Simulation summary

ordered Cd$_{0.25}$Zn$_{0.75}$Te [P$\bar{4}$3m, No. 215] by r2SCAN meta-GGA => slope of the CB edge energy vs. temperature at T = 300 K in a fixed cell -0.14 meV/K, ZPR_c at fixed lattice constants -15 meV, CBM renormalization at 300 K without thermal expansion -49 meV
half-Heusler TiPtSn by r2SCAN meta-GGA => fixed-lattice dE_VBM/dT at 300 K 0.09 meV/K, fixed-lattice zero-point renormalisation of the valence band edge 17 meV, electron–phonon renormalisation of the valence band maximum at 300 K with fixed lattice parameters 34 meV
Al$_{5}$P$_{3}$Se$_{3}$ [Pmm2, No. 25] by r2SCAN meta-GGA => slope of the CB edge energy vs. temperature at T = 300 K in a fixed cell -0.15 meV/K, ZPR_c at fixed lattice constants -48 meV, CBM renormalization at 300 K without thermal expansion -75 meV
BaAg2SnS4 [I222] by r2SCAN meta-GGA => fixed-lattice dE_VBM/dT at 300 K -0.14 meV/K, fixed-lattice zero-point renormalisation of the valence band edge 27 meV, electron–phonon renormalisation of the valence band maximum at 300 K with fixed lattice parameters -16 meV
CdIn2SiAs4 [I-42m] by r2SCAN meta-GGA => fixed-lattice dE_VBM/dT at 300 K 0.11 meV/K, fixed-lattice zero-point renormalisation of the valence band edge 18 meV, electron–phonon renormalisation of the valence band maximum at 300 K with fixed lattice parameters 42 meV